At the HSE level, NaMn(SCN)3·3H2O [P-3] shows a calculated energy band gap of 4.38 eV.
At the HSE level, LiAgIrF6 [C2/c] shows a calculated energy band gap of 1.58 eV.
At the HSE level, ordered In0.25Ga0.75S [Pnma] shows a calculated energy band gap of 2.56 eV.
According to GGA-PBEsol, Mg4La2NdAg4 [Immm] has a calculated energy band gap of 0.00 eV.
According to r²SCAN, spinel In2CdO4 [Fd-3m] (under 8 GPa) has a calculated energy band gap of 1.74 eV.
At the HSE level, Nb6GePt [Pm-3] shows a calculated energy band gap of 0.00 eV.
At the HSE level, BiLi2Na [Fm-3m] shows a calculated energy band gap of 0.84 eV.
At the HSEsol level, VAgCs2S4 [Fddd] shows a calculated energy band gap of 2.42 eV.